crystal, space group, method, result
CaNiAuSi2, I-4m2, r2SCAN, unscreened Drude ħω_p 5.12 eV; minimum Drude plasma frequency over polarization directions 5.02 eV; lowest volume plasmon energy Ep 15.59 eV; −ε1/ε2 at 633 nm 0.16; solar energy absorption of an opaque layer 42 %; VLT (10 nm film) 42 %
Pd8SbTe2, C2/m, r2SCAN, unscreened Drude ħω_p 3.60 eV; minimum Drude plasma frequency over polarization directions 2.93 eV; lowest volume plasmon energy Ep 13.47 eV; −ε1/ε2 at 633 nm 0.28; solar energy absorption of an opaque layer 38 %; VLT (10 nm film) 28 %
Au14InSn, P4/mmm, r2SCAN, unscreened Drude ħω_p 7.05 eV; minimum Drude plasma frequency over polarization directions 6.75 eV; −ε1/ε2 at 633 nm 1.5; solar energy absorption of an opaque layer 22 %; VLT (10 nm film) 40 %; hyperbolic bandwidth 0.00 eV
V3Ru5, Cmmm, r2SCAN, unscreened Drude ħω_p 4.34 eV; minimum Drude plasma frequency over polarization directions 3.78 eV; lowest volume plasmon energy Ep 10.99 eV; solar energy absorption of an opaque layer 32 %; VLT (10 nm film) 7 %; hyperbolic bandwidth 0.00 eV
FeCo3Ga2, P4/mmm, r2SCAN, unscreened Drude ħω_p 4.64 eV; minimum Drude plasma frequency over polarization directions 3.43 eV; lowest volume plasmon energy Ep 17.18 eV; solar energy absorption of an opaque layer 45 %; VLT (10 nm film) 17 %; hyperbolic bandwidth 0.00 eV
RuIr5Ga6, Immm, r2SCAN, unscreened Drude ħω_p 5.36 eV; minimum Drude plasma frequency over polarization directions 5.31 eV; lowest volume plasmon energy Ep 19.82 eV; solar energy absorption of an opaque layer 47 %; VLT (10 nm film) 28 %; hyperbolic bandwidth 0.00 eV
Ni5AuGa4, P4/mmm, r2SCAN, unscreened Drude ħω_p 6.27 eV; minimum Drude plasma frequency over polarization directions 5.81 eV; lowest volume plasmon energy Ep 14.31 eV; −ε1/ε2 at 633 nm 0.49; solar energy absorption of an opaque layer 38 %; VLT (10 nm film) 39 %
Y7Rh2S2, Imm2, r2SCAN, unscreened Drude ħω_p 1.48 eV; minimum Drude plasma frequency over polarization directions 0.83 eV; lowest volume plasmon energy Ep 14.57 eV; −ε1/ε2 at 633 nm 0.05; solar energy absorption of an opaque layer 50 %; VLT (10 nm film) 42 %